We ran r²SCAN+rVV10 with HSE06 band edges on W on Ta's site in Tl3Cu3Ta2S8 in C2 (in the growth that favours it most) and found that its ΔH_f (E_F = E_VBM + E_g/2) is 0.56 eV.
We ran r²SCAN+rVV10 with HSE06 band edges on La substituting for Ca in SrCaMgSbAs in Cmc21 (at the allowed chemical potentials that minimize its formation energy) and found that its ΔH_f (E_F = E_VBM + E_g/2) is 0.32 eV.
When Tb substituting for Sb in ordered Sb2Se0.75S2.25 in P-1 (2i, frac. coords. 0.14 0.82 0.53, growth conditions minimizing the defect's E_form) is calculated with r²SCAN+rVV10 with HSE06 band edges (remark: further charges may be stable), the ΔH_f (E_F = E_VBM + E_g/2) is 0.23 eV.
We ran r²SCAN with HSE06 band edges on a H interstitial defect in GaNbO4 in C2/m (at the allowed chemical potentials that minimize its formation energy) (remark: further charges may be stable) and found that its ΔH_f (E_F = E_VBM + E_g/2) is 0.10 eV.
When a H interstitial defect in ordered Sr0.8Ca0.2O in I4/m (at the allowed chemical potentials that minimize its formation energy) is calculated with r²SCAN with HSE06 band edges, the ΔH_f (E_F = E_VBM + E_g/2) is 1.11 eV.
When P on S's site in RuSbS in P21/c (in the growth that favours it most) is calculated with r²SCAN with HSE06 band edges, the ΔH_f (E_F = E_VBM + E_g/2) is 0.22 eV.
We ran r²SCAN+rVV10 with HSE06 band edges on a Zn-site vacancy in ordered ZnTe0.25Se0.75 in P-43m (at the allowed chemical potentials that minimize its formation energy) (remark: further charges may be stable) and found that its ΔH_f (E_F = E_VBM + E_g/2) is 1.29 eV.
When In substituting for Cd in Cd3TeS2 in Fdd2 (Wyckoff site 16b, x = 0.02, y = 0.08, z = 0.51, growth conditions minimizing the defect formation energy) is calculated with r²SCAN+rVV10 with HSE06 band edges, the ΔH_f (E_F = E_VBM + E_g/2) is -0.37 eV.
We ran r²SCAN with HSE06 band edges on a Cu-site vacancy in Cu2BeSiSe4 in I-42m (at the allowed chemical potentials that minimize its formation energy) and found that its ΔH_f (E_F = E_VBM + E_g/2) is -0.18 eV.
We ran r²SCAN with HSE06 band edges on Zr on Y's site in Y4N2S3 in Pnnm (site 4g at 0.21 0.44 0, in the growth that favours it most) (remark: further charges may be stable) and found that its ΔH_f (E_F = E_VBM + E_g/2) is -0.03 eV.
When a H interstitial defect in CaGeO3 garnet (at the allowed chemical potentials that minimize its formation energy) is calculated with r²SCAN with HSE06 band edges, the ΔH_f (E_F = E_VBM + E_g/2) is -0.11 eV.
When a Zn-on-Ta antisite defect in tri-α-PbO2-type ZnTa2O6 (Wyckoff 4c, x = 0, y = 0.78, z = 0.25, in the chemical potential limit that most favors the defect) is calculated with r²SCAN with HSE06 band edges (remark: further charges may be stable), the ΔH_f (E_F = E_VBM + E_g/2) is 0.99 eV.
We ran r²SCAN+rVV10 with HSE06 band edges on Cl substituting for Se in ScSiSe3 in R-3 (at the allowed chemical potentials that minimize its formation energy) and found that its ΔH_f (E_F = E_VBM + E_g/2) is 0.78 eV.
When Pr substituting for In in ordered In0.25Ga1.75O3 in P-1 (at the allowed chemical potentials that minimize its formation energy) is calculated with r²SCAN with HSE06 band edges, the ΔH_f (E_F = E_VBM + E_g/2) is 1.50 eV.
We ran r²SCAN with HSE06 band edges on F substituting for O in delafossite CuRhO2 in R-3m (at the allowed chemical potentials that minimize its formation energy) (remark: further charges may be stable) and found that its ΔH_f (E_F = E_VBM + E_g/2) is 1.78 eV.
We ran r²SCAN with HSE06 band edges on a Sb-on-S antisite defect in α-AgSbS2 in C2/c (Wyckoff position 8f (0.11, 0.31, 0.41), at the chemical potential limit most favorable to the defect) and found that its ΔH_f (E_F = E_VBM + E_g/2) is 1.09 eV.
When a H interstitial defect in CoGeTe in Pbca (at the allowed chemical potentials that minimize its formation energy) is calculated with r²SCAN with HSE06 band edges, the ΔH_f (E_F = E_VBM + E_g/2) is 1.41 eV.
When C substituting for N in Mg2InPN4 in Pmn21 (2a site (0, 0.39, 0.08), in equilibrium with the host's decomposition products) is calculated with r²SCAN with HSE06 band edges, the ΔH_f (E_F = E_VBM + E_g/2) is 3.55 eV.
We ran r²SCAN with HSE06 band edges on As substituting for Si in CdZnSi2P4 in I-4 (Wyckoff site 2b, x = 0, y = 0, z = 0.5, growth conditions minimizing the defect formation energy) and found that its ΔH_f (E_F = E_VBM + E_g/2) is 1.07 eV.
We ran r²SCAN with HSE06 band edges on F substituting for O in BiMgVO5 in P21/c (Wyckoff 4e, fractional coordinates (0.24, 0.03, 0.98), defect formation energy minimized over allowed chemical potentials) (remark: further charges may be stable) and found that its ΔH_f (E_F = E_VBM + E_g/2) is 0.00 eV.
When a Na-site vacancy in NaErS2 in R-3m (at the allowed chemical potentials that minimize its formation energy) is calculated with r²SCAN with HSE06 band edges (remark: further charges may be stable), the ΔH_f (E_F = E_VBM + E_g/2) is 0.17 eV.
When a Si-site vacancy in Tl2SiS3 in P-1 (at the allowed chemical potentials that minimize its formation energy) is calculated with r²SCAN+rVV10 with HSE06 band edges, the ΔH_f (E_F = E_VBM + E_g/2) is 0.76 eV.
When Br on Se's site in BiIrSe in P213 (in the growth that favours it most) is calculated with r²SCAN with HSE06 band edges (remark: further charges may be stable), the ΔH_f (E_F = E_VBM + E_g/2) is 1.20 eV.
When interstitial O in antiperovskite Ca3SnO in Pm-3m (in the growth that favours it most) is calculated with r²SCAN with HSE06 band edges, the ΔH_f (E_F = E_VBM + E_g/2) is 2.24 eV.